Sc₅Mg₂ [I4/mmm, tetragonal] was studied in r2SCAN meta-GGA, where its PDOS(EF) of scandium 3d orbitals per eV per atom of Sc equals 0.49.
La3GeTe2 [C2/c] was studied in r²SCAN+rVV10, where its PDOS(EF) of lanthanum 5d orbitals per eV per atom of La equals 0.53, its PDOS(EF) of lanthanum 4f orbitals per eV per atom of La equals 0.081, its PDOS(EF) of germanium 4s orbitals per eV per atom of Ge equals 0.002, its PDOS(EF) of germanium 4p orbitals per eV per atom of Ge equals 0.13, its PDOS(EF) of tellurium 5s orbitals per eV per atom of Te equals 0.002 and its PDOS(EF) of tellurium 5p orbitals per eV per atom of Te equals 0.050.
Within r2SCAN meta-GGA, Mg4Ga2N [I41/amd] is found to have a PDOS(EF) of gallium 4s orbitals per eV per atom of Ga of 0.020, a PDOS(EF) of gallium 4p orbitals per eV per atom of Ga of 0.27 and a PDOS(EF) of nitrogen 2p orbitals per eV per atom of N of 0.052.
Within r2SCAN meta-GGA, LaMgPdSn₂ [I4̄m2, tetragonal] is found to have a PDOS(EF) of lanthanum 5d orbitals per eV per atom of La of 0.48, a PDOS(EF) of lanthanum 4f orbitals per eV per atom of La of 0.071, a PDOS(EF) of palladium 4d orbitals per eV per atom of Pd of 0.15, a PDOS(EF) of tin 5s orbitals per eV per atom of Sn of 0.019 and a PDOS(EF) of tin 5p orbitals per eV per atom of Sn of 0.24.